- orthorhombic LaMgRhIn₃ (space group Pmma): r2SCAN La 5d contribution to N(E_F) in states per eV per La atom 0.64, La 4f contribution to N(E_F) in states per eV per La atom 0.079, Rh 4d contribution to N(E_F) in states per eV per Rh atom 0.36, In 5s contribution to N(E_F) in states per eV per In atom 0.023, In 5p contribution to N(E_F) in states per eV per In atom 0.38
- tetragonal ScNi₁₂Sn₃ (space group P4/mmm): r2SCAN Sc 3d contribution to N(E_F) in states per eV per Sc atom 0.12, Ni 3d contribution to N(E_F) in states per eV per Ni atom 0.66, Sn 5s contribution to N(E_F) in states per eV per Sn atom 0.029, Sn 5p contribution to N(E_F) in states per eV per Sn atom 0.16